DFT results

BaZnPt₂O₆ (No. 38) by r2SCAN meta-GGA (remark: without LO-TO splitting) → highest phonon wavenumber at q = 0 (without LO–TO splitting) 692 cm⁻¹